DFT results

Pb2TeBr2 (P-3m1) by r2SCAN+rVV10 shifted to the HSE06 gap → theoretical onset energy in excess of the band gap Eg 0.35 eV, direct absorption edge (α = 10 μm⁻¹) 2.84 eV, direct-transition absorption coefficient α(589 nm) 0.00 per μm, ideal solar cell efficiency for a 0.5 μm thick absorber with direct absorption only 11.4 %
Ti3VN4 (Pm-3m) by DFT-r2SCAN → bulk modulus K 289 GPa
wurtzite ZnO, oxygen diffusion via vacancies, q = +2 by CCSD(T) embedded in RPA+ (remark: not checked against measurements) → single-hop diffusion barrier at the second-shortest hop distance of 3.24 Å 1.36 eV
IrS2 (Pnma) by DFT-r2SCAN → low-frequency dielectric constant 16.2